Simulation summary

Al6 Ta1 Ti1 in Cmmm by PET-OMAD-S (machine-learned potential) -> unit cell volume (Z = 2) 249.3 Å³
Mn3B2 in P4/mbm by PBEsol -> unit cell volume 84.62 Å³, number of formula units Z 2, volume per atom 8.462 Å³
Ba2 Ni1 O6 Ru1 in P6_3/mmc by r2SCAN -> unit cell volume 524.0 Å³, number of formula units Z 4
Ca2 O4 Ta1 in Cmce by PBEsol -> unit cell volume 366.6 Å³, number of formula units Z 4
Li1 N1 Sr1 in P4_2/mmc by PBEsol -> unit cell volume 107.2 Å³, number of atoms in the cell 6, volume per atom 17.87 Å³
Rb3Mn2Br5Cl2 in I4/mmm by r2SCAN+U+rVV10 -> unit cell volume 753.8 Å³, number of formula units Z 2
As1 O6 Sb1 Tl1 in P312 by r2SCAN+rVV10 -> unit cell volume 117.4 Å³, number of formula units Z 1
Ge4 Pt4 Ti3 in P-43m by r2SCAN -> unit cell volume (11 atoms) 207.2 Å³